formula, symmetry, functional, result
InPO4, I41/amd, r2SCAN, √⟨u²⟩ per Cartesian component for In at 0 K 0.033 angstrom; √⟨u²⟩ per Cartesian component for P at 0 K 0.038 angstrom; √⟨u²⟩ per Cartesian component for O at 0 K 0.057 angstrom
PbFCl-type LaSF, -, r2SCAN, √⟨u²⟩ per Cartesian component for La at 0 K 0.034 angstrom; √⟨u²⟩ per Cartesian component for S at 0 K 0.051 angstrom; √⟨u²⟩ per Cartesian component for F at 0 K 0.062 angstrom